Simulation summary

HSE06 gives fluorite-type SrCl2 (space group Fm-3m) a computed minimum direct band gap of 6.825 eV. Measurements on SrCl2 (Fm-3m) find a band gap of 7.5 eV.
r²SCAN, for the best-conducting or the mean polarisation predicts that AuCu3-type YTl3 (space group Pm-3m) has an energy of the lowest-lying plasmon mode for the most conducting or the mean polarization of 11.06 eV.
PBEsol predicts that Na2LiN3C3O3 (space group Cm, no. 8) (remark: doubtful: it includes the strain energy of another functional's geometry) has an E_mix (ref. NaNCO and LiNCO, both R3m) of 5.295 meV per atom.
LDA gives zinc-blende AlAs (space group F-43m) (at 1 GPa) a static dielectric constant ε_0 of 11.4. Experimentally, AlAs (zincblende, F-43m) at ambient pressure has a static permittivity of 10.1 (298 K).
r²SCAN, of the electrons alone gives PbI2 (space group C2/m) a Δn of 0.203 and a refractive index (RI) of 2.550. When PbI2 (P-3m1) is measured, the refractive index is 2.7.
r2SCAN gives alpha-lead tin fluoride a computed minimum direct band gap of 3.89 eV. Experimentally, PbSnF4 (fluorite, Fm-3m) has a band gap of 3.5 eV (quenched to room temperature).
r2SCAN gives ordered Mo0.5W0.5C (space group R-3m, no. 166) a density of states within about 0.2 eV of the Fermi energy of 0.552 states/eV per atom and an average v_F of 6.475 10⁵ m/s.
r2SCAN gives GaRhO3 (space group P6_3/mmc, no. 194) a volume of 10.4 Å³/atom.